Simulation summary

We ran r2SCAN+rVV10 on Ba4Pd (space group P2/m, monoclinic) and found that its B0 is 11 GPa. When ordered CuInTe1.5S0.5 (space group C2, monoclinic) is calculated with r2SCAN+rVV10, the shear elastic modulus is 22.8 GPa, the Young's modulus E is 60.5 GPa, the Poisson coefficient is 0.32, the ρ is 5.86 g/cm³, the K is 57.0 GPa and the universal anisotropy index (5G_V/GR + KV/KR − 6) is 0.86. When Sr6Cr2RuO12 (space group P-1) is calculated with hybrid DFT (HSE06), the largest magnitude of the magnetisation integrated over one Cr-centred atomic sphere is 2.02 μ_B, the largest magnitude of the magnetisation integrated over one Ru-centred atomic sphere is 1.55 μ_B and the largest magnitude of the magnetisation integrated over one O-centred atomic sphere is 0.14 μ_B. We ran r2SCAN + SOC on electrons as charge carriers in Cd(OH)Cl (space group P63mc, hexagonal) and found that its S at carrier concentration 1e+18 cm⁻³ and T = 600 K is -440 uV/K, its S at carrier concentration 1e+19 cm⁻³ and T = 600 K is -247 uV/K and its S at carrier concentration 1e+20 cm⁻³ and T = 600 K is -87 uV/K. When Pa2Ti2Sn4O13 (space group P1, triclinic) is calculated with DFT (r2SCAN), the E_f is -2.68 eV per atom. When CuVO3 (space group Im-3, cubic) is calculated with DFT (r2SCAN), the calculated VBM–CBM gap is 0.00 eV. We ran r2SCAN with HSE06 band edges on Zn on Ge(001) and found that its ΦBn is 0.654 eV and its ΦBp is -0.00169 eV. We ran DFT-PBEsol on Cd4Bi6O13 (space group Amm2, orthorhombic) and found that its me* is 0.33 m0.